Computed values

When CaZrO3 (orthorhombic perovskite, Pnma) is measured, the refractive index is 2.05 (at 589 nm, least principal value). Calculations on CaZrO3 [R3c] with r2SCAN shifted to the HSE06 gap yield a refractive index n (λ → ∞) of 1.96, an ε∞ of 3.84, a 589 nm refractive index of 2.00, a double refraction at long wavelengths of 0.040, a birefringence at 589 nm of 0.043 and a V-number of 40.

With r2SCAN+rVV10 shifted to the HSE06 gap, we obtain for KScSiSe4 [P21/m] a refractive index n (λ → ∞) of 2.40, an ε∞ of 5.78, a 589 nm refractive index of 2.58, a double refraction at long wavelengths of 0.155, a birefringence at 589 nm of 0.216 and a direct absorption onset at α = 1 μm⁻¹ of 2.60 eV.

Calculations on Bi2ZnTiO6 [Amm2] with r2SCAN shifted to the HSE06 gap yield a refractive index n (λ → ∞) of 2.22, an ε∞ of 4.93, a 589 nm refractive index of 2.29, a double refraction at long wavelengths of 0.182, a birefringence at 589 nm of 0.202 and a V-number of 23.

With r2SCAN+rVV10 shifted to the HSE06 gap, we obtain for C6H10Cl2Cu2N2O2 [C2/c] a refractive index n (λ → ∞) of 1.71, an ε∞ of 2.92, a 589 nm refractive index of 1.74, a double refraction at long wavelengths of 0.152, a birefringence at 589 nm of 0.172 and a V-number of 27.

With r2SCAN shifted to the HSE06 gap, we obtain for FrPoF6 [R-3m] a refractive index n (λ → ∞) of 1.56, an ε∞ of 2.45, a 589 nm refractive index of 1.59 and a double refraction at long wavelengths of 0.004.

With r2SCAN+U shifted to the HSE06 gap, we obtain for MnSeO3 [P21/c] a refractive index n (λ → ∞) of 1.83, an ε∞ of 3.35, a 589 nm refractive index of 1.87, a double refraction at long wavelengths of 0.067, a birefringence at 589 nm of 0.071 and a V-number of 33.

With r2SCAN shifted to the HSE06 gap, we obtain for BaEu2Si3O10 [P21/m] a refractive index n (λ → ∞) of 1.72, an ε∞ of 2.96, a 589 nm refractive index of 1.75, a double refraction at long wavelengths of 0.073, a birefringence at 589 nm of 0.090 and a V-number of 27.

With r2SCAN+U shifted to the HSE06 gap, we obtain for Zn2FeWO6 [P21/c] a refractive index n (λ → ∞) of 2.36, an ε∞ of 5.55, a 589 nm refractive index of 2.55, a double refraction at long wavelengths of 0.116, a birefringence at 589 nm of 0.129 and a direct absorption onset at α = 1 μm⁻¹ of 2.28 eV.

Calculations on CdNiCl4 [C2/m] with r2SCAN+U+rVV10 shifted to the HSE06 gap yield a refractive index n (λ → ∞) of 1.87, an ε∞ of 3.51, a 589 nm refractive index of 1.91, a double refraction at long wavelengths of 0.060, a birefringence at 589 nm of 0.065 and a V-number of 35.

Calculations on ordered Na0.75Li0.25AgF2 [C2/m] with r2SCAN shifted to the HSE06 gap yield a refractive index n (λ → ∞) of 1.64, an ε∞ of 2.69, a 589 nm refractive index of 1.66, a double refraction at long wavelengths of 0.029, a birefringence at 589 nm of 0.029 and a V-number of 35.

With r2SCAN shifted to the HSE06 gap, we obtain for K4NpPu3O12 [C2/m] a refractive index n (λ → ∞) of 2.34, an ε∞ of 5.47, a 589 nm refractive index of 2.98, a double refraction at long wavelengths of 0.082, a birefringence at 589 nm of 0.451 and a direct absorption onset at α = 1 μm⁻¹ of 2.04 eV.

With r2SCAN+U shifted to the HSE06 gap, we obtain for Ra2La2NiW2O12 [R-3m] a refractive index n (λ → ∞) of 2.16, an ε∞ of 4.66, a 589 nm refractive index of 2.22, a double refraction at long wavelengths of 0.062, a birefringence at 589 nm of 0.071 and a V-number of 28.

Calculations on SrCuInP2 [C2/m] with r2SCAN shifted to the HSE06 gap yield a refractive index n (λ → ∞) of 3.06, an ε∞ of 9.37, a 589 nm refractive index of 3.42, a double refraction at long wavelengths of 0.398, a birefringence at 589 nm of 0.257 and a direct absorption onset at α = 1 μm⁻¹ of 1.24 eV.

Calculations on Tl4Tb3ErS8 [R-3m] with r2SCAN+rVV10 shifted to the HSE06 gap yield a refractive index n (λ → ∞) of 2.59, an ε∞ of 6.69, a 589 nm refractive index of 2.76, a double refraction at long wavelengths of 0.076, a birefringence at 589 nm of 0.094 and a direct absorption onset at α = 1 μm⁻¹ of 3.23 eV.

Calculations on ZnGe2Br6 [C2/c] with r2SCAN+rVV10 shifted to the HSE06 gap yield a refractive index n (λ → ∞) of 2.20, an ε∞ of 4.83, a 589 nm refractive index of 2.33, a double refraction at long wavelengths of 0.101, a birefringence at 589 nm of 0.165 and a V-number of 11.

Calculations on K2Na2HgAs2 [R-3m] with r2SCAN+rVV10 shifted to the HSE06 gap yield a refractive index n (λ → ∞) of 2.41, an ε∞ of 5.79, a 589 nm refractive index of 2.92, a double refraction at long wavelengths of 0.709, a birefringence at 589 nm of 1.091 and a direct absorption onset at α = 1 μm⁻¹ of 1.83 eV.